Task: estimate the DFT (r2SCAN) result for IrMoZr2 in P4/mmm.
Answer: energy above hull 45 meV/atom, cohesive energy 6.57 eV/atom, states at Fermi level 0.69 per eV per atom, unenhanced Sommerfeld coefficient 6.48 mJ/(mol K²), density 10.86 g/cm³ and formation energy with spin-orbit coupling -0.536 eV/atom